Crystal & Symmetry & Theory & Result \\
\hline
Rb$_3$Sr(PO$_4$)$_2$ & C2/m & r2SCAN & principal EFG component V$_{zz}$ at the Sr site 2.17 ×10²¹ V/m²; Sr quadrupolar asymmetry parameter η$_Q$ 0.35; abs(C$_Q$) for Sr 16.0 MHz; highest nuclear quadrupole resonance frequency of strontium 2.64 MHz; principal EFG component V$_{zz}$ at the P site 0.71 ×10²¹ V/m²; P quadrupolar asymmetry parameter η$_Q$ 0.01 \\
dysprosium nickel arsenide Dy$_2$NiAs$_2$ & P6$_3$/mmc & r2SCAN & principal EFG component V$_{zz}$ at the Ni site 3.63 ×10²¹ V/m²; Ni quadrupolar asymmetry parameter η$_Q$ 0.00; abs(C$_Q$) for Ni 14.2 MHz; highest nuclear quadrupole resonance frequency of nickel 7.11 MHz \\
Cu4AgSb & F-43m & r2SCAN & principal EFG component V$_{zz}$ at the Cu site -5.97 ×10²¹ V/m²; Cu quadrupolar asymmetry parameter η$_Q$ 0.00; abs(C$_Q$) for Cu 31.7 MHz; highest nuclear quadrupole resonance frequency of copper 15.9 MHz; principal EFG component V$_{zz}$ at the Ag site 0.00 ×10²¹ V/m²; principal EFG component V$_{zz}$ at the Sb site 0.00 ×10²¹ V/m² \\
scandium niobium carbide Sc$_2$NbC$_2$ & R-3m & r2SCAN & principal EFG component V$_{zz}$ at the Sc site 0.34 ×10²¹ V/m²; Sc quadrupolar asymmetry parameter η$_Q$ 0.00; abs(C$_Q$) for Sc 1.80 MHz; highest nuclear quadrupole resonance frequency of scandium 0.387 MHz; principal EFG component V$_{zz}$ at the Nb site -3.79 ×10²¹ V/m²; Nb quadrupolar asymmetry parameter η$_Q$ 0.00 \\
C$_{11}$H$_{12}$N$_4$O & P-1 & r2SCAN+rVV10 & principal EFG component V$_{zz}$ at the O site -13.8 ×10²¹ V/m²; O quadrupolar asymmetry parameter η$_Q$ 0.40; abs(C$_Q$) for O 8.55 MHz; highest nuclear quadrupole resonance frequency of oxygen 2.49 MHz \\
C$_{10}$H$_8$N$_2$O$_2$S$_2$Sn & P-1 & r2SCAN+rVV10 & principal EFG component V$_{zz}$ at the Sn site -24.3 ×10²¹ V/m²; Sn quadrupolar asymmetry parameter η$_Q$ 0.51 \\
rubidium lead cadmium chloride Rb$_2$PbCdCl$_6$ & Fm-3m & r2SCAN+rVV10 & principal EFG component V$_{zz}$ at the Rb site 0.00 ×10²¹ V/m²; principal EFG component V$_{zz}$ at the Pb site 0.00 ×10²¹ V/m²; principal EFG component V$_{zz}$ at the Cd site 0.00 ×10²¹ V/m²; principal EFG component V$_{zz}$ at the Cl site 9.46 ×10²¹ V/m²; Cl quadrupolar asymmetry parameter η$_Q$ 0.00; abs(C$_Q$) for Cl 18.7 MHz \\
C$_{10}$H$_9$BrO$_2$ & P-1 & r2SCAN+rVV10 & principal EFG component V$_{zz}$ at the Br site 73.3 ×10²¹ V/m²; Br quadrupolar asymmetry parameter η$_Q$ 0.04; abs(C$_Q$) for Br 547 MHz; highest nuclear quadrupole resonance frequency of bromine 274 MHz \\
Ca$_3$ZnON$_2$ & P4/mmm & r2SCAN & principal EFG component V$_{zz}$ at the Zn site -20.9 ×10²¹ V/m²; Zn quadrupolar asymmetry parameter η$_Q$ 0.00; abs(C$_Q$) for Zn 61.7 MHz; highest nuclear quadrupole resonance frequency of zinc 18.5 MHz; principal EFG component V$_{zz}$ at the O site -2.16 ×10²¹ V/m²; O quadrupolar asymmetry parameter η$_Q$ 0.00 \\
intermetallic Pt$_3$Zn$_2$Al & Cmmm & r2SCAN & principal EFG component V$_{zz}$ at the Al site -0.93 ×10²¹ V/m²; Al quadrupolar asymmetry parameter η$_Q$ 0.51; abs(C$_Q$) for Al 3.31 MHz; highest nuclear quadrupole resonance frequency of aluminum 0.950 MHz \\
barium calcium neptunium oxide Ba$_3$CaNp$_2$O$_9$ & C2 & r2SCAN+U & principal EFG component V$_{zz}$ at the Ca site 1.29 ×10²¹ V/m²; Ca quadrupolar asymmetry parameter η$_Q$ 0.12; abs(C$_Q$) for Ca 1.27 MHz; highest nuclear quadrupole resonance frequency of calcium 0.272 MHz \\
Cs$_2$MnSiSe$_4$ & Fddd & r2SCAN+rVV10 & principal EFG component V$_{zz}$ at the Cs site 8.24 ×10²¹ V/m²; Cs quadrupolar asymmetry parameter η$_Q$ 0.49; abs(C$_Q$) for Cs 0.683 MHz; highest nuclear quadrupole resonance frequency of cesium 0.143 MHz; principal EFG component V$_{zz}$ at the Mn site -1.92 ×10²¹ V/m²; Mn quadrupolar asymmetry parameter η$_Q$ 0.21 \\
barium yttrium copper silicide BaYCuSi$_3$ & Fmmm & r2SCAN & principal EFG component V$_{zz}$ at the Cu site 5.06 ×10²¹ V/m²; Cu quadrupolar asymmetry parameter η$_Q$ 0.31; abs(C$_Q$) for Cu 26.9 MHz; highest nuclear quadrupole resonance frequency of copper 13.7 MHz \\
CaLa2FeO6 & C2/m & r2SCAN+U & principal EFG component V$_{zz}$ at the Ca site -2.22 ×10²¹ V/m²; Ca quadrupolar asymmetry parameter η$_Q$ 0.96; abs(C$_Q$) for Ca 2.19 MHz; highest nuclear quadrupole resonance frequency of calcium 0.422 MHz; principal EFG component V$_{zz}$ at the La site -15.0 ×10²¹ V/m²; La quadrupolar asymmetry parameter η$_Q$ 0.91 \\
NiPtSb4 & P2/m & r2SCAN & principal EFG component V$_{zz}$ at the Ni site 1.47 ×10²¹ V/m²; Ni quadrupolar asymmetry parameter η$_Q$ 0.28; abs(C$_Q$) for Ni 5.75 MHz; highest nuclear quadrupole resonance frequency of nickel 2.91 MHz \\
intermetallic HfNi$_9$Sn$_2$ & P4/mmm & r2SCAN & principal EFG component V$_{zz}$ at the Hf site 4.93 ×10²¹ V/m²; Hf quadrupolar asymmetry parameter η$_Q$ 0.00; abs(C$_Q$) for Hf 402 MHz; highest nuclear quadrupole resonance frequency of hafnium 86.1 MHz; principal EFG component V$_{zz}$ at the Sn site 0.63 ×10²¹ V/m²; Sn quadrupolar asymmetry parameter η$_Q$ 0.00 \\